{"formula": "FeGeAl", "sg": "No. 107", "xc": "DFT (LDA)", "μ_orb of the most magnetic element [μ_B]": 0.031}